DFT results

* rutile tin(IV) oxide in P4_2/mnm, No. 136, pair made of N incorporated on the O sublattice and an O vacancy: hybrid DFT (HSE06) (remark: shallow levels aren't counted) q_min (most negative stable charge) 1 e
* molybdenum dioxydibromide in Cc, No. 9: r²SCAN+rVV10 K/G 1.91, longitudinal elastic wave velocity (vl) 3.40 km s⁻¹, transverse wave speed cT 1.89 km s⁻¹, average elastic wave velocity vm 2.10 km s⁻¹, Debye temperature 222 K, minimum phonon thermal conductivity 0.50 W/mK
* Mn2Ge in P63/mmc, As substituting for Ge, 25% As: PBEsol+DMFT highest long-lived on-site d-electron moment in the paramagnetic (PM) phase 2.659 μB, instantaneous d-shell moment (maximum over sites) 3.021 μB
* RuZnGa2 in P4/mmm, No. 123: DFT-PBEsol formation energy per atom -0.09 eV/atom